## MoCu (Amm2)
DFT (PBEsol) results
density of electronic states g(E) within roughly 0.2 eV on either side of the Fermi level: 0.628 states/eV per atom

## orthorhombic bismuth tantalate, titanium atom occupying a tantalum lattice site
hybrid DFT (HSE06) results
E(2+/+) - E_VBM: 1.09 eV
E_CBM - E(2+/+): 3.36 eV
E(+/−) - E_VBM: 1.10 eV
E_CBM - E(+/−): 3.36 eV

## KH2PO2 (C2/c)
r²SCAN+rVV10 results
G: 10 GPa
modulus of elasticity in tension: 26 GPa

## zinc diphosphide (No. 33), p-type carriers
r²SCAN + SOC results
maximum power factor per unit relaxation time (PF/τ) for Seebeck magnitudes ≥ 100 μV/K at 300 K: 26 ×10¹⁰ W/(m K² s)

## AgNO3 (R3c), O vacancy, in equilibrium with the phases into which the crystal would decompose
r²SCAN with HSE06 band edges results
remark: further charges may be stable
defect formation energy of the 0 charge state for EF at the valence band edge: 1.18 eV

## YAlGeO5 (C2/c)
r²SCAN shifted to the HSE06 gap results
long-wavelength refractive index: 1.83
ion-clamped dielectric constant: 3.36
refractive index n (λ = 589 nm): 1.85
Δn(λ → ∞): 0.092
optical birefringence at 589 nm: 0.096
νd: 53

## TaGaBa2O6 (No. 225)
PET-OMAD-S (machine-learned potential) results
B0: 161 GPa

## AlIr4Ti5 (No. 123)
DFT (PBEsol) results
E_form: -0.71 eV per atom